Calculations on Rb2NbSeBr3F2 in #42 with DFT-PBEsol (remark: without LO-TO splitting) yield a top zone-centre optical mode of 610 cm⁻¹.

Calculations on Sr2BiCrO6 in C2/m with r2SCAN+U (remark: without LO-TO splitting) yield a top zone-centre optical mode of 671 cm⁻¹.

With PET-OMat-S (machine-learned potential), we obtain for AlSc2In in #123 (remark: without LO-TO splitting) a top zone-centre optical mode of 252 cm⁻¹.

Calculations on NbIrZn in #187 with DFT (LDA) (remark: without LO-TO splitting) yield a top zone-centre optical mode of 270 cm⁻¹.

Calculations on lithium hexahydroxoplatinate(IV) in #147 with r2SCAN+rVV10 (remark: without LO-TO splitting) yield a top zone-centre optical mode of 3549 cm⁻¹.

Calculations on alpha-SnS in Pnma with DFT-r2SCAN (remark: without LO-TO splitting) yield a top zone-centre optical mode of 294 cm⁻¹.

With DFT-PBEsol, we obtain for KInCl3 in #146 ((0001) in-plane biaxial strain of -0.5%) (remark: without LO-TO splitting) a top zone-centre optical mode of 248 cm⁻¹.

Calculations on Ga5P4As in #160 with SevenNet-0 (machine-learned potential) (remark: without LO-TO splitting) yield a top zone-centre optical mode of 336 cm⁻¹.